DFT results

Sc3Au2Sn3 [P-62m] / r2SCAN meta-GGA / density of states within about 0.2 eV of the Fermi energy 0.529 states/eV per atom